Within r²SCAN+rVV10, AgTi3S6 (space group R-3) is found to have a transport spin polarization (negative if minority spins dominate) of 0.0 %, an rms electron velocity at the Fermi level of 3.17 10⁵ m/s, a lowest plasma frequency ω$_{p}$ along any direction of 1.26 eV, a ρλ product of 31.4 10⁻¹⁶ Ω m², a minimum ρλ over the transport axes of 23.5 10⁻¹⁶ Ω m² and a ρλ along the worst axis of 94.4 10⁻¹⁶ Ω m².
Within DFT-r2SCAN, Ag$_{3}$KO$_{4}$ (space group Pm$\bar{3}$n) is found to have a transport spin polarization (negative if minority spins dominate) of 0.0 %, a lowest plasma frequency ω$_{p}$ along any direction of 2.81 eV, a highest Drude plasma frequency along any direction of 2.81 eV, a ρλ product of 21.3 10⁻¹⁶ Ω m², a minimum ρλ over the transport axes of 21.3 10⁻¹⁶ Ω m² and a ρλ along the worst axis of 21.3 10⁻¹⁶ Ω m².
ordered CsHg$_{2.5}$Cd$_{0.5}$ (space group Amm2) was studied in r²SCAN+rVV10, where its transport spin polarization (negative if minority spins dominate) equals 0.0 % and its ratio of the largest to the intermediate principal plasma frequency equals 2.0.
CuTe$_{6}$Zr$_{3}$ (space group P2$_{1}$/m) was studied in DFT-r2SCAN, where its transport spin polarization (negative if minority spins dominate) equals 0.0 %, its lowest plasma frequency ω$_{p}$ along any direction equals 0.48 eV, its highest Drude plasma frequency along any direction equals 2.55 eV, its ρλ product equals 68.6 10⁻¹⁶ Ω m², its minimum ρλ over the transport axes equals 25.5 10⁻¹⁶ Ω m² and its ρλ along the worst axis equals 485.8 10⁻¹⁶ Ω m².
La$_{2}$C$_{2}$H (space group C2/c) was studied in DFT-r2SCAN, where its transport spin polarization (negative if minority spins dominate) equals 0.0 %, its lowest plasma frequency ω$_{p}$ along any direction equals 1.50 eV, its highest Drude plasma frequency along any direction equals 2.63 eV, its ρλ product equals 34.9 10⁻¹⁶ Ω m², its minimum ρλ over the transport axes equals 27.1 10⁻¹⁶ Ω m² and its ρλ along the worst axis equals 72.6 10⁻¹⁶ Ω m².
Within DFT-r2SCAN, RbAu3 (space group P-62m) is found to have a transport spin polarization (negative if minority spins dominate) of 0.0 %.
Sb$_{2}$ScZn$_{9}$ (space group P321) was studied in r²SCAN+rVV10, where its transport spin polarization (negative if minority spins dominate) equals 0.0 %, its rms electron velocity at the Fermi level equals 7.84 10⁵ m/s, its lowest plasma frequency ω$_{p}$ along any direction equals 4.86 eV, its ρλ product equals 16.7 10⁻¹⁶ Ω m², its minimum ρλ over the transport axes equals 16.4 10⁻¹⁶ Ω m² and its ρλ along the worst axis equals 17.2 10⁻¹⁶ Ω m².
Within r²SCAN+rVV10, Al$_{5}$GeNa (space group I4/mmm) is found to have a transport spin polarization (negative if minority spins dominate) of 0.0 %, an rms electron velocity at the Fermi level of 9.08 10⁵ m/s, a lowest plasma frequency ω$_{p}$ along any direction of 1.28 eV, a ρλ product of 13.1 10⁻¹⁶ Ω m², a minimum ρλ over the transport axes of 8.9 10⁻¹⁶ Ω m² and a ρλ along the worst axis of 198.7 10⁻¹⁶ Ω m².
Within r²SCAN+rVV10, Ba$_{3}$MnN$_{3}$ (space group P6$_{3}$/m) is found to have a transport spin polarization (negative if minority spins dominate) of 0.0 %, an rms electron velocity at the Fermi level of 2.65 10⁵ m/s, a lowest plasma frequency ω$_{p}$ along any direction of 0.35 eV, a ρλ product of 52.0 10⁻¹⁶ Ω m², a minimum ρλ over the transport axes of 18.1 10⁻¹⁶ Ω m² and a ρλ along the worst axis of 848.5 10⁻¹⁶ Ω m².
Ba$_{2}$ClN$_{2}$ (space group C2/c) was studied in r²SCAN+rVV10, where its transport spin polarization (negative if minority spins dominate) equals 1 %, its rms electron velocity at the Fermi level equals 4.02 10⁵ m/s, its lowest plasma frequency ω$_{p}$ along any direction equals 0.23 eV, its ρλ product equals 43.4 10⁻¹⁶ Ω m², its minimum ρλ over the transport axes equals 17.7 10⁻¹⁶ Ω m² and its maximum plasma frequency equals 3.99 eV.
Within DFT-r2SCAN, S$_{2}$Ta (space group C2/m) is found to have a transport spin polarization (negative if minority spins dominate) of 0.0 %, a lowest plasma frequency ω$_{p}$ along any direction of 1.29 eV, a highest Drude plasma frequency along any direction of 3.81 eV, a ρλ product of 30.6 10⁻¹⁶ Ω m², a minimum ρλ over the transport axes of 15.4 10⁻¹⁶ Ω m² and a ρλ along the worst axis of 85.2 10⁻¹⁶ Ω m².
BiSe$_{3}$Ta$_{2}$Te (space group R3m) was studied in r²SCAN+rVV10, where its transport spin polarization (negative if minority spins dominate) equals 0.0 %, its rms electron velocity at the Fermi level equals 4.36 10⁵ m/s, its lowest plasma frequency ω$_{p}$ along any direction equals 2.04 eV, its ρλ product equals 26.1 10⁻¹⁶ Ω m², its minimum ρλ over the transport axes equals 20.1 10⁻¹⁶ Ω m² and its ρλ along the worst axis equals 64.4 10⁻¹⁶ Ω m².
Within r²SCAN+rVV10, HTl$_{6}$Y (space group P4/nmm) is found to have a transport spin polarization (negative if minority spins dominate) of 0.0 %, an rms electron velocity at the Fermi level of 7.47 10⁵ m/s, a lowest plasma frequency ω$_{p}$ along any direction of 2.65 eV, a ρλ product of 17.3 10⁻¹⁶ Ω m², a minimum ρλ over the transport axes of 13.1 10⁻¹⁶ Ω m² and a ρλ along the worst axis of 48.8 10⁻¹⁶ Ω m².
Pd2PtCd (space group P4/mmm) was studied in DFT-r2SCAN, where its transport spin polarization (negative if minority spins dominate) equals 0.0 %, its lowest plasma frequency ω$_{p}$ along any direction equals 5.83 eV, its highest Drude plasma frequency along any direction equals 6.74 eV, its ρλ product equals 8.1 10⁻¹⁶ Ω m², its minimum ρλ over the transport axes equals 6.8 10⁻¹⁶ Ω m² and its ρλ along the worst axis equals 9.0 10⁻¹⁶ Ω m².
FeIr4 (space group I4/mmm) was studied in DFT-r2SCAN, where its transport spin polarization (negative if minority spins dominate) equals 0.0 %, its lowest plasma frequency ω$_{p}$ along any direction equals 3.67 eV, its highest Drude plasma frequency along any direction equals 6.22 eV, its ρλ product equals 8.3 10⁻¹⁶ Ω m², its minimum ρλ over the transport axes equals 6.7 10⁻¹⁶ Ω m² and its ρλ along the worst axis equals 15.3 10⁻¹⁶ Ω m².
Within DFT-r2SCAN, B$_{2}$IrLu (space group Pnma) is found to have a transport spin polarization (negative if minority spins dominate) of 0.0 %, a lowest plasma frequency ω$_{p}$ along any direction of 1.35 eV, a highest Drude plasma frequency along any direction of 2.15 eV, a ρλ product of 60.5 10⁻¹⁶ Ω m², a minimum ρλ over the transport axes of 41.2 10⁻¹⁶ Ω m² and a ρλ along the worst axis of 91.1 10⁻¹⁶ Ω m².
Within DFT-r2SCAN, AlPtTh (space group P$\bar{6}$2m) is found to have a transport spin polarization (negative if minority spins dominate) of 0.0 %, a lowest plasma frequency ω$_{p}$ along any direction of 2.32 eV, a highest Drude plasma frequency along any direction of 3.39 eV, a ρλ product of 34.5 10⁻¹⁶ Ω m², a minimum ρλ over the transport axes of 23.7 10⁻¹⁶ Ω m² and a ρλ along the worst axis of 44.8 10⁻¹⁶ Ω m².
Pt$_{4}$Y$_{5}$ (space group Pnma) was studied in DFT-r2SCAN, where its transport spin polarization (negative if minority spins dominate) equals 0.0 %, its lowest plasma frequency ω$_{p}$ along any direction equals 1.84 eV, its highest Drude plasma frequency along any direction equals 2.02 eV, its ρλ product equals 30.1 10⁻¹⁶ Ω m², its minimum ρλ over the transport axes equals 28.4 10⁻¹⁶ Ω m² and its ρλ along the worst axis equals 32.1 10⁻¹⁶ Ω m².
Mo$_{6}$PbS$_{8}$ Chevrel phase was studied in DFT-r2SCAN, where its transport spin polarization (negative if minority spins dominate) equals -21 %, its lowest plasma frequency ω$_{p}$ along any direction equals 1.12 eV, its highest Drude plasma frequency along any direction equals 1.41 eV, its ρλ product equals 52.8 10⁻¹⁶ Ω m², its minimum ρλ over the transport axes equals 43.2 10⁻¹⁶ Ω m² and its ρλ along the worst axis equals 59.4 10⁻¹⁶ Ω m².
Within DFT-r2SCAN, Pa3Ir (space group I-42m) is found to have a transport spin polarization (negative if minority spins dominate) of 0.0 %, a lowest plasma frequency ω$_{p}$ along any direction of 1.67 eV, a highest Drude plasma frequency along any direction of 2.64 eV, a ρλ product of 20.2 10⁻¹⁶ Ω m², a minimum ρλ over the transport axes of 12.9 10⁻¹⁶ Ω m² and a ρλ along the worst axis of 28.1 10⁻¹⁶ Ω m².
Within DFT-r2SCAN, Ge$_{4}$Sc$_{3}$Y (space group Pmm2) is found to have a transport spin polarization (negative if minority spins dominate) of 0.0 %, a lowest plasma frequency ω$_{p}$ along any direction of 2.00 eV, a highest Drude plasma frequency along any direction of 5.68 eV, a ρλ product of 16.9 10⁻¹⁶ Ω m², a resistivity–mean free path product along the most favorable axis of 7.6 10⁻¹⁶ Ω m² and a ρλ along the worst axis of 62.1 10⁻¹⁶ Ω m².
CuN$_{3}$Ti$_{4}$ (space group P6$_{3}$/mmc) was studied in DFT-r2SCAN, where its transport spin polarization (negative if minority spins dominate) equals 0.0 %, its lowest plasma frequency ω$_{p}$ along any direction equals 3.06 eV, its highest Drude plasma frequency along any direction equals 3.60 eV, its ρλ product equals 15.6 10⁻¹⁶ Ω m², its minimum ρλ over the transport axes equals 14.1 10⁻¹⁶ Ω m² and its ρλ along the worst axis equals 20.0 10⁻¹⁶ Ω m².
Co$_{4}$LiSe$_{4}$ (space group Pmm2) was studied in DFT-r2SCAN, where its transport spin polarization (negative if minority spins dominate) equals 0.0 %.
CoZr$_{3}$ (space group Cmcm) was studied in DFT-r2SCAN, where its transport spin polarization (negative if minority spins dominate) equals 0.0 %, its lowest plasma frequency ω$_{p}$ along any direction equals 1.50 eV, its highest Drude plasma frequency along any direction equals 2.55 eV, its ρλ product equals 24.3 10⁻¹⁶ Ω m², its minimum ρλ over the transport axes equals 16.0 10⁻¹⁶ Ω m² and its ρλ along the worst axis equals 39.9 10⁻¹⁶ Ω m².